First-principles data

Formula  Symmetry  Theory  Volume of the conventional unit cell [Å³]  Number of atoms in the cell
CaPb2UO6  P21/c  r²SCAN  314.6  20